First-principles data

* Sc5Ru (C2/m): r2SCAN meta-GGA formation energy -0.22 eV per atom
* hexagonal BaVSe3 (P63/mmc): r2SCAN meta-GGA ε2^inter(3 eV) 7.4, ε2^inter(5 eV) 6.6
* Bi2W2O9 (Pbcn): r2SCAN meta-GGA electron DOS effective mass 4.1 mₑ, effective density of states in the conduction band at 300 K 2.1e+20 per cm³, gap to the next-higher conduction band 0.00 eV, mh* 3.1 mₑ, hole DOS mass mdh 4.4 mₑ, hole effective density of states (Nv) at 300 K 2.3e+20 per cm³
* Sc8FeCu2 (C2/m), neutral scandium interstitial (Sc_i), 33-atom host supercell: HSE06 hybrid DFT D(E) averaged from about 0.4 eV below to about 0.4 eV above EF 0.466 states/eV per atom